DFT results

According to GGA-PBE, Ca₃LaSi₈ (P4̄m2) has a unit cell volume of 253.1 Å³ and a number of formula units Z of 1.
At the PET-OMAD-S (machine-learned potential) level, TiIn3 (I4/mmm) shows a unit cell volume (Z = 2) of 163.7 Å³.